| crystal | symmetry | system | method | 50% quantile of the κL-weighted phonon frequency distribution [cm-1] | 90% quantile of the κL-weighted phonon frequency distribution [cm-1] |
|---|---|---|---|---|---|
| manganese titanium oxide (Mn₂TiO₆) | #162 | at 300 K | r2SCAN+U | 117 | 302 |